When MgCu2S2Se in P3m1 is calculated with PET-OMAD-S (machine-learned potential), the unit-cell volume (Z = 1) is 116.3 Å³. When A-type La₂O₃ is calculated with PBE+D3(BJ), the unit-cell volume is 81.79 Å³, the number of atoms in the cell is 5 and the volume per atom is 16.36 Å³. When ScInGa2N4 in Pc is calculated with r2SCAN meta-GGA, the unit-cell volume (16 atoms) is 209.0 Å³. When CaNiN in P4₂/mmc is calculated with DFT (PBEsol), the unit-cell volume (Z = 2) is 85.92 Å³. When SnO2 in Pnma is calculated with r2SCAN meta-GGA, the unit-cell volume (Z = 4) is 157.9 Å³. When Zr₃Mo₃Bi₂ in R32 is calculated with DFT (PBE), the unit-cell volume (hexagonal axes, Z = 3) is 477.7 Å³. We ran r2SCAN meta-GGA on NiSc in Cmcm and found that its unit-cell volume (8 atoms) is 130.6 Å³ and its volume per atom is 16.32 Å³. We ran r2SCAN meta-GGA on Rh₂Pt₇ in P3̄1m and found that its unit-cell volume is 135.6 Å³ and its number of formula units Z is 1. When MgAuInS2 in P4/nmm is calculated with r²SCAN+rVV10, the unit-cell volume (10 atoms) is 191.8 Å³. When Pb₂TiZrO₆ in P4/mmm is calculated with DFT (PBE), the unit-cell volume is 135.9 Å³ and the number of atoms in the cell is 10. We ran r²SCAN+rVV10 on IrP₂O₅ in P1̄ and found that its unit-cell volume is 205.6 Å³, its number of formula units Z is 2 and its volume per atom is 12.85 Å³. We ran r2SCAN meta-GGA on Ag3PS4 in I-42m and found that its unit-cell volume is 347.3 Å³, its number of formula units Z is 2 and its volume per atom is 21.71 Å³. When Lu₆Se₅ in C2/m is calculated with DFT (PBEsol), the unit-cell volume (Z = 2) is 494.2 Å³ and the volume per atom is 22.46 Å³. When Rh6AgCu in C2/m is calculated with SevenNet-0 (machine-learned potential), the unit-cell volume is 229.8 Å³ and the number of formula units Z is 2. We ran DFT (PBEsol) on Zr₅Sb₃P in P6₃/mcm and found that its unit-cell volume is 365.6 Å³ and its number of atoms in the cell is 18. When LuRhC2 in Amm2 is calculated with r2SCAN meta-GGA, the unit-cell volume is 101.5 Å³, the number of atoms in the cell is 8 and the volume per atom is 12.69 Å³.